Calculated properties

Crystal, Space group, expt., Method, Remark, Result
Na2CO3·10H2O, Cc, -, r²SCAN+rVV10, -, me* 0.57 m₀
Li2AuTaSe2S2, #42, -, PET-MAD-S 1.6 (machine-learned potential), without LO-TO splitting, highest Γ-point phonon frequency 422 1/cm
MgZrCu, P-62m, -, DFT (r2SCAN), -, magnitude of the Zr quadrupole coupling constant 21.6 MHz; highest pure quadrupole resonance frequency of zirconium 6.46 MHz
Cs2ClF, #166, -, r²SCAN+rVV10, -, calculated Eg^dir 5.65 eV
Rb2TcI2Br4, C2/m, -, r²SCAN+rVV10, -, E above hull 9 meV/atom; cohesive energy Ec 3.08 eV atom⁻¹; D_calc 4.52 g/cc; E_form (SOC) -1.172 eV atom⁻¹
Au2ZnIn2, #59, -, DFT (r2SCAN), -, small-sphere absorption in water over the 400–700 nm range 12 μm²/μm³; small-sphere absorption in water over the 700–1350 nm range 3.2 μm²/μm³
rock-salt potassium iodide (110) surface, -, "KI (Fm-3m): surface energy 0.139 J/m² ((001) face, extrapolated to 0 K, cleavage or contact angle)", DFT (r2SCAN), -, E_surf 0.2 J/m2
selenium(IV) oxide (SeO2), #19, -, r²SCAN+rVV10, -, pressure derivative of the band gap 16.1 meV/GPa; calculated band gap volume deformation potential -0.37 eV; calculated dE_g^dir/d ln V -0.36 eV; bulk modulus (K) 23.2 GPa
PbFeO(BO3), Pnma, -, hybrid DFT (HSE06), -, calculated electronic band gap 3.5 eV
La2Ir9B6, #191, -, DFT (r2SCAN), -, NN Ir–B separation 2.16 Å; NN La–Ir separation 3.06 Å
Y3IrO, Cmcm, -, r²SCAN+rVV10, -, D_calc 7.85 g/cc; energy relative to competing phases 65 meV/atom; cohesive energy Ec 6.39 eV atom⁻¹; electronic density of states at the Fermi level N(EF) 0.61 per eV per atom
AuGa, #62, -, DFT-PBEsol, -, D_calc 12.74 g/cc; electronic density of states at the Fermi level N(EF) 0.25 per eV per atom
Sc2Ru3Si4, #15, -, DFT (r2SCAN), -, spectral reflectance R(λ) at 450 nm 48 %; spectral reflectance R(λ) at 550 nm 50 %; spectral reflectance R(λ) at 633 nm 50 %; spectral reflectance R(λ) at 650 nm 49 %
Ba2SiTe4, P21/m, -, r²SCAN with spin–orbit coupling, -, σ/τ at zero doping and T = 600 K 2e-05 ×10¹⁸ per Ω m s; σ/τ at zero doping and T = 900 K 0.0023 ×10¹⁸ per Ω m s
Ag2CdSnSe3S, Cm, -, HSE06 with spin–orbit coupling, -, intrinsic Seebeck coefficient at 600 K with DOS scattering -676 μV/K; intrinsic Seebeck coefficient at 900 K with DOS scattering -445 μV/K
"In0.1875Ga0.8125As0.6875Sb0.3125/Al0.75Ga0.25As0.5625Sb0.4375 heterojunction, coherently strained to (001)-oriented InP", -, -, HSE06 with spin–orbit coupling, -, conduction band step from In0.1875Ga0.8125As0.6875Sb0.3125 to Al0.75Ga0.25As0.5625Sb0.4375 0.690 eV; valence band step from Al0.75Ga0.25As0.5625Sb0.4375 to In0.1875Ga0.8125As0.6875Sb0.3125 0.284 eV; calculated band gap Eg of In0.1875Ga0.8125As0.6875Sb0.3125 0.569 eV; calculated band gap Eg of Al0.75Ga0.25As0.5625Sb0.4375 1.54 eV
Ta4Rh5In, #123, -, DFT (r2SCAN), -, average volume of tantalum atoms by Bader partitioning 13.8 Å^3; average volume of rhodium atoms by Bader partitioning 17.5 Å^3; average volume of indium atoms by Bader partitioning 15.2 Å^3
hexagonal C (0001)/KH (100), -, -, r²SCAN+rVV10, this method failed a lab check: work of separation, work of separation 0.228 J/m2
BaAu2O2, #141, -, DFT (r2SCAN), -, formation energy -1.3 eV atom⁻¹
Ba2MgAsP, #36, -, Boltzmann equation in r²SCAN+rVV10, -, "off-diagonal fraction κOD/κL at 300 K (BTE, r2SCAN) 3.52 %; r2SCAN+rVV10 anisotropy ratio (max/min) of the lattice thermal conductivity at 300 K 2; κ_lat along the lowest-conductivity axis (T = 300 K, r2SCAN+rVV10) 1.54 W/m-K; mean phonon Γ/ω (r2SCAN+vdW, 300 K) 1.8 %; isotropic average of the lattice thermal conductivity tensor at 300 K (Boltzmann transport, r2SCAN meta-GGA) 2.31 W/m-K"
scheelite lanthanum niobate, -, -, DFT (r2SCAN), -, optical dielectric constant 4.33; lowest zone-center optical phonon frequency 88 1/cm; top of the phonon spectrum at Γ with the LO–TO correction applied 822 1/cm; average frequency ω_avg of the polar lattice vibrations 176 1/cm
Ca2CdNpO6, #146, -, r²SCAN shifted to the HSE06 gap, -, ordinary refractive index at 589 nm 2.06; refractive index along the c axis at 589 nm 2.04
Zr2Pt3CuSi4, #115, -, DFT (r2SCAN), -, C11 259 GPa; C12 136 GPa; C13 143 GPa; C33 319 GPa; C44 87.3 GPa; C66 86.7 GPa
Nb4W3C3N4, #156, -, hybrid DFT (HSE06), -, elastic constant C33 898.2 GPa; elastic constant C44 237.6 GPa; νH 0.220